Calculated properties

MnFe2(PO4)2·2H2O (space group P-1) was studied in r2SCAN+U, where its magnetic moment equals 0.00 μB per formula unit.
CrRh12Zn3 (space group P4/mmm) was studied in DFT (r2SCAN), where its magnetic moment equals 0.00 μB per formula unit.
FeNbF6 (space group Fm-3m) was studied in PBEsol+SOC, where its magnetic moment equals 3.00 μB per formula unit.
Within DFT (r2SCAN), La3Zn2In4 (space group C2/m) is found to have a magnetic moment of 0.60 μB per formula unit.
Within PBEsol+SOC, cubic CsFeO2 (remark: not the ground state) is found to have a magnetic moment of 4.45 μB per formula unit.
Within DFT (r2SCAN), RbCuF3 (space group I4/mcm) is found to have a magnetic moment of 0.00 μB per formula unit.
CoPt2Cu2 (space group P-3m1) was studied in PBEsol+SOC (remark: another spin order may be lower), where its magnetic moment equals 2.07 μB per formula unit.
GdV6Ge6 (space group P6/mmm) was studied in DFT (r2SCAN) (remark: the magnetic order is undecided), where its magnetic moment equals 6.92 μB per formula unit.
PbSn5O6 (space group P4mm) was studied in hybrid DFT (HSE06), where its magnetic moment equals 0.00 μB per formula unit.
Within r2SCAN+rVV10, YF3 (space group P-3c1) is found to have a magnetic moment of 0.00 μB per formula unit.
Within r2SCAN+rVV10, Th3Al4 (space group Immm) (remark: the magnetic order is undecided) is found to have a magnetic moment of 1.1 μB per formula unit.
Li3OI (space group P63/mmc) was studied in r2SCAN+rVV10, where its magnetic moment equals 0.00 μB per formula unit.
Within DFT (r2SCAN), LaMg6In6 (space group Immm) is found to have a magnetic moment of 0.00 μB per formula unit.
CoIr (space group P4/mmm) was studied in DFT (PBEsol) (remark: other calculations of this phase find no net moment), where its magnetic moment equals 0.90 μB per formula unit.
Within DFT (r2SCAN), Ba3Al2O5F2 (space group I4/mmm) is found to have a magnetic moment of 0.00 μB per formula unit.
Within r2SCAN+rVV10, Rb2HfAs2 (space group Ibam) is found to have a magnetic moment of 0.00 μB per formula unit.
Rh3CoGa4 (space group P4/mmm) was studied in PBEsol+SOC, where its magnetic moment equals 0.42 μB per formula unit.
Hf7W(P2O7)8 (space group P1) was studied in DFT (r2SCAN) (remark: the magnetic order is undecided), where its magnetic moment equals 2.00 μB per formula unit.
Within DFT (r2SCAN), MgSn2F6 (space group C2/c) is found to have a magnetic moment of 0.00 μB per formula unit.
Within r2SCAN+rVV10, orthorhombic CsSnBr3 (space group Pnma) is found to have a magnetic moment of 0.00 μB per formula unit.
Within B3LYP, Li2AlBTe4 (space group I-4) is found to have a magnetic moment of 0.00 μB per formula unit.
CdSnTeO6 (space group P312) was studied in hybrid DFT (HSE06), where its magnetic moment equals 0.00 μB per formula unit.
Within DFT (r2SCAN), NaMoSi2O6 (space group P-1) is found to have a magnetic moment of 0.00 μB per formula unit.
CaRu2Se5 (space group Cmc21) was studied in DFT (r2SCAN), where its magnetic moment equals 0.00 μB per formula unit.
Within DFT (r2SCAN), ZrTa3Fe8 (space group R3m) is found to have a magnetic moment of 15.98 μB per formula unit.
Ac5Ru2O12 (space group C2/m) was studied in DFT (r2SCAN), where its magnetic moment equals 0.00 μB per formula unit.
Within DFT (r2SCAN), Tl15Sr16AuBr32Cl16 (space group P2) is found to have a magnetic moment of 0.00 μB per formula unit.
Within DFT (r2SCAN), Gd3O3N (space group R3m) is found to have a magnetic moment of 0.00 μB per formula unit.
Mn7Al2 (space group P42/mnm) was studied in DFT (r2SCAN) (remark: the magnetic order is undecided), where its magnetic moment equals 0.00 μB per formula unit.
Rb3Ba10Cu2Nb15O50 (space group Pm) was studied in DFT (r2SCAN), where its magnetic moment equals 0.00 μB per formula unit.
CsPbSn (space group I-4) was studied in DFT (r2SCAN), where its magnetic moment equals 0.00 μB per formula unit.
Hf6MnTe2 (space group P-62m) was studied in DFT (r2SCAN), where its magnetic moment equals 2.19 μB per formula unit.